First-principles data

## neodymium dioxymonocyanamide (Nd2O2(CN2)) [P-3m1]
r²SCAN results
remark: 4f levels left out
theoretical hydrostatic deformation potential of the lowest direct gap (dE/d ln V): -1.58 eV
inverse volume compressibility: 117 GPa

## Ag3PdSc3O8 [C2/m]
r²SCAN results
theoretical hydrostatic deformation potential of the lowest direct gap (dE/d ln V): -1.03 eV
inverse volume compressibility: 91.9 GPa

## La2SnSe4 [C2/m]
r2SCAN+rVV10 results
theoretical hydrostatic deformation potential of the lowest direct gap (dE/d ln V): 3.85 eV
inverse volume compressibility: 35.4 GPa

## Sr3Cr2O8 [P1]
r2SCAN+U results
theoretical hydrostatic deformation potential of the lowest direct gap (dE/d ln V): 0.27 eV
fractional change in magnetic moment per fractional change in volume: 0.17
inverse volume compressibility: 84.9 GPa

## C8H20S2Si2 [P-1]
r2SCAN+rVV10 results
theoretical hydrostatic deformation potential of the lowest direct gap (dE/d ln V): 0.12 eV
inverse volume compressibility: 8.8 GPa

## SrSbO2Te [Cmcm]
r²SCAN results
theoretical hydrostatic deformation potential of the lowest direct gap (dE/d ln V): 1.23 eV
fractional change in magnetic moment per fractional change in volume: 1.46
inverse volume compressibility: 41.9 GPa

## C8H14N2O9Sr [C2/c]
r2SCAN+rVV10 results
theoretical hydrostatic deformation potential of the lowest direct gap (dE/d ln V): -1.46 eV
inverse volume compressibility: 25.2 GPa

## Li2SeO4·H2O [P2_1]
r²SCAN results
theoretical hydrostatic deformation potential of the lowest direct gap (dE/d ln V): -2.18 eV
inverse volume compressibility: 22.0 GPa

## MgHgS2 [R-3m]
r²SCAN results
theoretical hydrostatic deformation potential of the lowest direct gap (dE/d ln V): 1.13 eV
inverse volume compressibility: 42.1 GPa